formula, symmetry, case, theory, result
monoclinic Te₂O₅(001)/orthorhombic Si₂N₂O(110) heterojunction, -, -, r2SCAN+rVV10 with HSE06 band edges, Ev(Te₂O₅) - Ev(Si₂N₂O) -0.53 eV; Ec(Te₂O₅) - Ec(Si₂N₂O) -3.85 eV
Ag₂NpS₆Sc₂, C2/m, -, r2SCAN, splitting between the top valence band and the next same-spin band 0.06 eV
BaCl₄Pb, P4/mmm, "(101) facet, 8.2 Å film", HSE06, valence band maximum below the vacuum level 7.6 eV
AsCaPd₂Si, I4mm, -, r2SCAN, shortest Si–As distance 2.36 Å; shortest Pd–Si distance 2.42 Å; shortest Ca–As distance 3.16 Å
InAlWO6, P-31c, -, r2SCAN, EFG tensor eigenvalue Vzz for In -0.76 ×10²¹ V/m²; In-site field-gradient asymmetry parameter 0.00; modulus of the indium nuclear quadrupole coupling e²Qq/h 14.2 MHz; highest In NQR frequency 2.37 MHz; EFG tensor eigenvalue Vzz for Al -0.027 ×10²¹ V/m²; Al-site field-gradient asymmetry parameter 0.00
Mg5SeS4, I4/mmm, electrons, r2SCAN + spin-orbit coupling, peak τ-scaled power factor σS²/τ at 300 K 7.2 ×10¹⁰ W/(m K² s); peak τ-scaled power factor σS²/τ at 900 K 35 ×10¹⁰ W/(m K² s)
Dy2FeC4, Ibam, -, r2SCAN, total magnetization excluding 4f moments 0.00 μB per formula unit
Ga₂Sr₃, I4/mmm, -, r2SCAN+rVV10, exfoliation energy per unit area 48.4 meV Å⁻²; energy per atom required to isolate a layer from the bulk 147 meV per atom; single-layer electronic density of states at the Fermi energy 0.57 per eV per atom; single-layer work function Φ 2.90 eV; monolayer thickness excluding van der Waals radii 7.53 Å
F₅H₂Hg, P1, -, r2SCAN+rVV10, effective mass of holes in a direction inclined at 3° to [011̄] 24 m_0
BiGaIn₄, P4/mmm, -, r2SCAN, ρλ product along the least favorable axis 10.2 ×10⁻¹⁶ Ω m²
Mg6GeO8, Fm-3m, -, r2SCAN, hole Fröhlich coupling constant 5.3; electron Fröhlich coupling constant 1.7
Br₂Ca₃ClSb, P4/mmm, -, PBEsol, hole eff. mass (directional harmonic avg.) 0.307 m_0; isotropic shear modulus μ (Hill approximation) 21.39 GPa; E_VRH 52.99 GPa; highest Γ-point phonon frequency of the simulation cell 244.7 1/cm; enthalpy of mixing ΔH_mix from the Pm3̄m end members Ca₃SbBr₃ and Ca₃SbCl₃ 2.617 meV per atom; ν_VRH 0.238